DFT results

Compound  Space group  Theory  L* (CIELAB colour)  Redness (a*)  Color parameter b*  C* value in CIELAB color space
LiSn  P2/m, No. 10  r2SCAN  89  -2  0.00  2